Compound & Symmetry & Case & Theory & Remark & Result \\
\hline
orthorhombic TaSbO$_{4}$ & Pnna, no. 52 & - & r²SCANh & without LO-TO splitting & ω$_{max}$(Γ) 956 cm^-1 \\
orthorhombic CuNa$_{2}$SbS$_{4}$ & Amm2, no. 38 & biaxially strained by +3% in the (001) plane & PBEsol & - & calculated band gap 0.00 eV \\
orthorhombic Ge$_{3}$Sn$_{2}$SeTe$_{4}$ & Imm2, no. 44 & - & HSE06 & - & calculated band gap 0.26 eV \\
amorphous Si$_{28.1}$Sr$_{7.9}$O$_{64}$ & - & - & HSE06 & a learned potential made the glass & calculated band gap including tail states 5.457 eV \\
ScZnGaSi & Pmmm & - & r2SCAN & - & hyperbolic window width 0.00 eV; ⟨ε$_{2}$^inter⟩ (800–2500 nm) 23 \\
YICl2 & C2/m & - & HSE06 & - & calculated direct band gap 4.58 eV; calculated band gap in the presence of spin-orbit coupling 4.16 eV; calculated lowest direct energy gap with spin–orbit effects 4.34 eV \\
CuPt-ordered GaInP$_{2}$ & - & at 300 kelvin & r2SCAN & - & third-order force as a percentage of the second-order force for classical thermal displacements 16; Γ$_{4ph}$ as a percentage of Γ$_{total}$ for heat-carrying phonons 20; percentage of lattice thermal conductivity from wave-like tunnelling 0.00 \\
monoclinic BiAsTe$_{2}$S & P2/m, no. 10 & using the BiSbTe$_{2}$S cell parameters & r²SCAN+D3(BJ) & - & ⟨d$_{NN}$⟩ 2.794 Å; mean distance d$_{avg}$ of the 6 nearest atoms from the As site 2.891 Å \\